DFT results

* Ba4Zn3Ga5 in P-6m2: r2SCAN Ba 5d PDOS at EF (states/eV/Ba atom) 0.49, Zn 3d PDOS at EF (states/eV/Zn atom) 0.013, Ga 4s PDOS at EF (states/eV/Ga atom) 0.019, Ga 4p PDOS at EF (states/eV/Ga atom) 0.71
* TaAs2 in C2/m: r2SCAN Ta 5d PDOS at EF (states/eV/Ta atom) 0.11, As 4s PDOS at EF (states/eV/As atom) 0.003, As 4p PDOS at EF (states/eV/As atom) 0.039
* VFe4Pt intermetallic in F-43m, cubic: r2SCAN V 3d PDOS at EF (states/eV/V atom) 0.85, Fe 3d PDOS at EF (states/eV/Fe atom) 0.44, Pt 5d PDOS at EF (states/eV/Pt atom) 0.30
* MgCuIn in Pnma: r2SCAN Cu 3d PDOS at EF (states/eV/Cu atom) 0.073, In 5s PDOS at EF (states/eV/In atom) 0.061, In 5p PDOS at EF (states/eV/In atom) 0.60
* Mn3Co8Si5 (manganese cobalt silicide) in Pm-3m, cubic: r2SCAN Mn 3d PDOS at EF (states/eV/Mn atom) 0.21, Co 3d PDOS at EF (states/eV/Co atom) 0.16, Si 3p PDOS at EF (states/eV/Si atom) 0.14
* LaYMg14 in Amm2: r2SCAN La 5d PDOS at EF (states/eV/La atom) 1.69, La 4f PDOS at EF (states/eV/La atom) 0.090, Y 4d PDOS at EF (states/eV/Y atom) 1.42
* CaRhBi2 in Cmcm: r2SCAN+rVV10 Ca 3d PDOS at EF (states/eV/Ca atom) 0.14, Rh 4d PDOS at EF (states/eV/Rh atom) 0.37, Bi 6s PDOS at EF (states/eV/Bi atom) 0.032, Bi 6p PDOS at EF (states/eV/Bi atom) 0.25
* AuGeLa4N in Cmcm, orthorhombic: r2SCAN La 5d PDOS at EF (states/eV/La atom) 0.22, La 4f PDOS at EF (states/eV/La atom) 0.016, Au 5d PDOS at EF (states/eV/Au atom) 0.028, Ge 4s PDOS at EF (states/eV/Ge atom) 0.002, Ge 4p PDOS at EF (states/eV/Ge atom) 0.039, N 2p PDOS at EF (states/eV/N atom) 0.014
* Ag2AsTeS4 in P1: r2SCAN+rVV10 Ag 4d PDOS at EF (states/eV/Ag atom) 0.17, As 4s PDOS at EF (states/eV/As atom) 0.022, As 4p PDOS at EF (states/eV/As atom) 0.075, Te 5s PDOS at EF (states/eV/Te atom) 0.014, Te 5p PDOS at EF (states/eV/Te atom) 0.35, S 3p PDOS at EF (states/eV/S atom) 0.25
* CaCu2In3 in Cmcm: r2SCAN Ca 3d PDOS at EF (states/eV/Ca atom) 0.22, Cu 3d PDOS at EF (states/eV/Cu atom) 0.063, In 5s PDOS at EF (states/eV/In atom) 0.024, In 5p PDOS at EF (states/eV/In atom) 0.23
* YNbNi10 intermetallic in Pmmm, orthorhombic: r2SCAN Y 4d PDOS at EF (states/eV/Y atom) 0.25, Nb 4d PDOS at EF (states/eV/Nb atom) 0.95, Ni 3d PDOS at EF (states/eV/Ni atom) 0.72
* Sr2NiSn2 intermetallic in C2/m, monoclinic: r2SCAN Sr 4d PDOS at EF (states/eV/Sr atom) 0.45, Ni 3d PDOS at EF (states/eV/Ni atom) 0.77, Sn 5s PDOS at EF (states/eV/Sn atom) 0.032, Sn 5p PDOS at EF (states/eV/Sn atom) 0.59